DFT results

r2SCAN+U run on Sr3LaMn2W2O12 (P1, #1) finished: mean Sr on-site force constant = 110 N/m, mean La on-site force constant = 166 N/m, mean Mn on-site force constant = 142 N/m, mean W on-site force constant = 569 N/m, mean O on-site force constant = 181 N/m
r2SCAN+rVV10 run on ZnGa2Te2Se2 (P1) finished: mean Zn on-site force constant = 90 N/m, mean Ga on-site force constant = 141 N/m, mean Te on-site force constant = 122 N/m, mean Se on-site force constant = 125 N/m
r2SCAN+rVV10 run on ordered BaSe0.5S0.5 (R-3m, #166) finished: mean Ba on-site force constant = 70 N/m, mean Se on-site force constant = 63 N/m, mean S on-site force constant = 58 N/m
DFT-r2SCAN run on monazite-type calcium sulfate finished: mean Ca on-site force constant = 97 N/m, mean S on-site force constant = 1255 N/m, mean O on-site force constant = 368 N/m
DFT-r2SCAN run on CuMg2GaSe4 (I-42m, #121) finished: mean Cu on-site force constant = 49 N/m, mean Mg on-site force constant = 102 N/m, mean Ga on-site force constant = 150 N/m, mean Se on-site force constant = 128 N/m
DFT-r2SCAN run on Na3Ca3InP4 (P6_3mc, #186) finished: mean Na on-site force constant = 38 N/m, mean Ca on-site force constant = 66 N/m, mean In on-site force constant = 163 N/m, mean P on-site force constant = 97 N/m
DFT-r2SCAN run on cobalt carbodiimide (P6_3/mmc, #194) finished: mean Co on-site force constant = 140 N/m, mean C on-site force constant = 850 N/m, mean N on-site force constant = 483 N/m
DFT-r2SCAN run on magnesium boron nitride (P4/mmm, #123) finished: mean Mg on-site force constant = 150 N/m, mean B on-site force constant = 578 N/m, mean N on-site force constant = 316 N/m
DFT-r2SCAN run on ErAl3(BO3)4 (R32) finished: mean Er on-site force constant = 212 N/m, mean Al on-site force constant = 323 N/m, mean B on-site force constant = 647 N/m, mean O on-site force constant = 383 N/m
r2SCAN+rVV10 run on Ca6TeSe5 (C2/m) finished: mean Ca on-site force constant = 77 N/m, mean Te on-site force constant = 99 N/m, mean Se on-site force constant = 82 N/m
r2SCAN+rVV10 run on ordered Mg0.2Cd0.8Te (R3m, #160) finished: mean Mg on-site force constant = 79 N/m, mean Cd on-site force constant = 77 N/m, mean Te on-site force constant = 101 N/m
r2SCAN+U run on HfVO4 (P2/c) finished: mean Hf on-site force constant = 313 N/m, mean V on-site force constant = 400 N/m, mean O on-site force constant = 239 N/m